DFT results

Formula & Symmetry & System & Theory & Remark & Substitution energy E_sub [eV] \\
\hline
trigonal HfSnTe4 & P3m1 & bismuth-on-tellurium substitution (Bi_Te) (site 3 of 4), 1-in-16 replacement & HSE06+D3(BJ) & doubtful: it includes the strain energy of another functional's geometry & 1.8 \\
stannite Cu2HgGeS4 & I-42m & Bi substituting for Cu, 1 in 8 & PET-OMat-S (machine-learned potential) & - & 2.3 \\
tetragonal Sr2MgAl7 & P-4m2 & germanium-on-aluminum substitution (Ge_Al) (site 3 of 5), 1-in-28 replacement & PBEsol & - & -0.1 \\
monoclinic Sn3PtS4Se4 & Pm & aluminum-on-tin substitution (Al_Sn) (next to 3 S and 3 Se), 1-in-6 replacement & r2SCAN+D3(BJ) & - & -0.5 \\
monoclinic ordered CaBr1.5Cl0.5 & Pm & copper-on-calcium substitution (Cu_Ca) (next to 5 Br and 1 Cl), 1-in-8 replacement & r2SCAN & - & 6.4 \\
A15 Ta3Au & Pm-3n & Be substituting for Au, 1 in 8 & r2SCAN & - & 0.1 \\
trigonal GeSi7C7Sn & P3m1 & gallium-on-silicon substitution (Ga_Si) (site 4 of 7), 1-in-21 replacement & LDA & doubtful: it includes the strain energy of another functional's geometry & -0.6 \\
tetragonal ordered Ta0.5Nb0.5Sn2 & I4/mcm & lead-on-tin substitution (Pb_Sn), 1-in-16 replacement & PBEsol+SOC & doubtful: it includes the strain energy of another functional's geometry & 0.6 \\